First-principles data

* K<sub>2</sub>C<sub>2</sub>O<sub>4</sub> (Pbam): DFT-r2SCAN strongest Raman line 78 cm-1, strongest Raman line percent of area 48, strongest Raman line efficiency 140 ×10⁻⁹ per cm per sr, total Raman efficiency 290 ×10⁻⁹ per cm per sr, mean electronic permittivity 2.33
* Li<sub>2</sub>ZnSnSe<sub>4</sub> (Pc): DFT-r2SCAN strongest Raman line 197 cm-1, strongest Raman line percent of area 28, strongest Raman line efficiency 1200 ×10⁻⁹ per cm per sr, total Raman efficiency 4100 ×10⁻⁹ per cm per sr, mean electronic permittivity 5.39